Calculations on Cu$_4$Au$_3$Ga$_2$ (C2/m) with r²SCAN yield an absorption of a small sphere in water (400 to 700 nm) of 20 μm²/μm³ and an absorption of a small sphere in water (700 to 1350 nm) of 2.5 μm²/μm³. Calculations on ScGaAl (P$\bar{6}$m2) with r²SCAN yield an absorption of a small sphere in water (400 to 700 nm) of 12 μm²/μm³ and an absorption of a small sphere in water (700 to 1350 nm) of 4.6 μm²/μm³. With r²SCAN, we obtain for Ce$_2$InGe$_2$ (P4/mbm) an absorption of a small sphere in water (400 to 700 nm) of 13 μm²/μm³ and an absorption of a small sphere in water (700 to 1350 nm) of 4.5 μm²/μm³. Calculations on CaCu$_2$Si (Cmcm) with r²SCAN yield an absorption of a small sphere in water (400 to 700 nm) of 22 μm²/μm³ and an absorption of a small sphere in water (700 to 1350 nm) of 9.8 μm²/μm³. Calculations on La2Au5Al3 (Ibam) with r²SCAN yield an absorption of a small sphere in water (400 to 700 nm) of 27 μm²/μm³ and an absorption of a small sphere in water (700 to 1350 nm) of 4.2 μm²/μm³. With r²SCAN, we obtain for silver fluoride (Pmmn) an absorption of a small sphere in water (400 to 700 nm) of 6.7 μm²/μm³ and an absorption of a small sphere in water (700 to 1350 nm) of 0.96 μm²/μm³. Calculations on Mg$_2$RhAg (P4/mmm) with r²SCAN yield an absorption of a small sphere in water (400 to 700 nm) of 25 μm²/μm³ and an absorption of a small sphere in water (700 to 1350 nm) of 4.1 μm²/μm³. Calculations on Mg5Pt (P-62m) with r²SCAN yield an absorption of a small sphere in water (400 to 700 nm) of 13 μm²/μm³ and an absorption of a small sphere in water (700 to 1350 nm) of 4.9 μm²/μm³. Calculations on La$_2$Rh$_3$IrGe$_4$ (P$\bar{4}$m2) with r²SCAN yield an absorption of a small sphere in water (400 to 700 nm) of 16 μm²/μm³ and an absorption of a small sphere in water (700 to 1350 nm) of 6.8 μm²/μm³. With r²SCAN, we obtain for La$_2$PdAuGe$_2$ (P$\bar{6}$m2) an absorption of a small sphere in water (400 to 700 nm) of 21 μm²/μm³ and an absorption of a small sphere in water (700 to 1350 nm) of 5.4 μm²/μm³. With r²SCAN, we obtain for MgNiB$_4$ (Cmmm) an absorption of a small sphere in water (400 to 700 nm) of 14 μm²/μm³ and an absorption of a small sphere in water (700 to 1350 nm) of 8.8 μm²/μm³. Calculations on ScCrRh2 (P4/mmm) with r²SCAN yield an absorption of a small sphere in water (400 to 700 nm) of 17 μm²/μm³ and an absorption of a small sphere in water (700 to 1350 nm) of 5.3 μm²/μm³.